DFT results

SevenNet-0 (machine-learned potential) predicts that trimanganese silicide in P63/mmc (remark: not the ground state; without LO-TO splitting) has a highest-frequency Γ mode without LO–TO splitting of 292 cm^-1. strained cells' stresses (r2SCAN) gives Cs4HgGa12Sb6P4 in I-42m a longitudinal modulus M passed to AMSET of 100 GPa.